DFT results

## Zr2Nb2Rh [I4/mmm], start: PBEsol
G0W0 from PBEsol results
electron lifetime at 2 eV (G0W0 on PBEsol): 6.0 fs
electron IMFP at 2 eV from PBEsol-based G0W0: 2.0 nm
quasihole lifetime at 2 eV from one-shot GW on top of PBEsol: 4.0 fs
hot-hole inelastic scattering length at 2 eV by G0W0 starting from PBEsol: 1.1 nm
electron IMFP at 5 eV from PBEsol-based G0W0: 0.5 nm

## Co₂Ni [Pnma]
G0W0 from PBEsol results
electron lifetime at 2 eV (G0W0 on PBEsol): 2.8 fs
electron IMFP at 2 eV from PBEsol-based G0W0: 2.7 nm
electron IMFP at 5 eV from PBEsol-based G0W0: 1.6 nm
quasihole lifetime at 2 eV from one-shot GW on top of PBEsol: 2.1 fs
hot-hole inelastic scattering length at 2 eV by G0W0 starting from PBEsol: 0.4 nm
IMFP of majority-spin electrons relative to minority-spin electrons at 2 eV (single-shot GW, PBEsol orbitals): 8.7

## FeB-type manganese monoboride [Pnma]
G0W0 from PBEsol results
electron lifetime at 2 eV (G0W0 on PBEsol): 3.8 fs
electron IMFP at 2 eV from PBEsol-based G0W0: 0.9 nm
electron IMFP at 5 eV from PBEsol-based G0W0: 0.4 nm
quasihole lifetime at 2 eV from one-shot GW on top of PBEsol: 3.8 fs
hot-hole inelastic scattering length at 2 eV by G0W0 starting from PBEsol: 0.9 nm
IMFP of majority-spin electrons relative to minority-spin electrons at 2 eV (single-shot GW, PBEsol orbitals): 5.8